{"compound": "I6 Rb1 Ta1", "space_group": "F-43m, cubic", "method": "r2SCAN+rVV10", "elastic constant (C11) [GPa]": 14.9, "elastic constant (C12) [GPa]": 10.0, "elastic constant (C44) [GPa]": 7.7}
{"compound": "As1 Se3 Si1", "space_group": "R-3, rhombohedral", "system": "electron carriers", "method": "r2SCAN + spin-orbit coupling", "Seebeck coefficient at 900 K (doping 1e+18 per cm³) [μV/K]": -718, "Seebeck coefficient at 900 K (doping 1e+19 per cm³) [μV/K]": -524, "Seebeck coefficient at 900 K (doping 1e+20 per cm³) [μV/K]": -327, "Seebeck coefficient at 900 K (doping 1e+21 per cm³) [μV/K]": -143}
{"compound": "Mo1 Te4 Zr1", "space_group": "Cm, monoclinic", "system": "free-standing 2D crystal, 1 ML", "method": "r2SCAN+rVV10", "cleavage energy [J/m2]": 0.39}
{"compound": "Sc4GeTe2S", "space_group": "P2/m", "method": "DFT-r2SCAN", "field gradient Vzz (Ge) [×10²¹ V/m²]": 0.73, "field gradient's asymmetry (Ge)": 0.09, "quadrupole coupling size (Ge) [MHz]": 3.45, "highest NQR line (Ge) [MHz]": 0.575, "field gradient Vzz (S) [×10²¹ V/m²]": 0.81, "field gradient's asymmetry (S)": 0.47}
{"compound": "S4 Se4 Ti1 Zr3", "space_group": "P3m1, trigonal", "method": "r2SCAN+D3(BJ)", "calculated smallest direct gap [eV]": 0.599}
{"compound": "C15H9NO6", "space_group": "P21/m, monoclinic", "method": "r2SCAN+rVV10", "mean Bader basin volume (C) [Å³]": 10.0, "mean Bader basin volume (H) [Å³]": 5.5, "mean Bader basin volume (O) [Å³]": 16.1, "mean Bader basin volume (N) [Å³]": 7.9}
{"compound": "Co2 F7 La1", "space_group": "P212121, orthorhombic", "method": "r2SCAN+U", "density [g/cm³]": 4.82, "energy above competing phases [meV/atom]": 77}
{"compound": "Pu1 Se4 Tl1", "space_group": "P4/nbm, tetragonal", "method": "r2SCAN+rVV10", "mean Bader basin volume (Tl) [Å³]": 31.3, "mean Bader basin volume (Pu) [Å³]": 20.4, "mean Bader basin volume (Se) [Å³]": 27.7}